{"formula": "hexagonal MoAu5", "sg": "P-62m, No. 189", "case": "ε_biax = +2% in the (0001) plane, all other strains zero", "xc": "HSE06", "remark": "doubtful: the cells may be in different spin or electronic states, so their differences needn't come from the stated change", "net moment [μB/atom]": 0.55}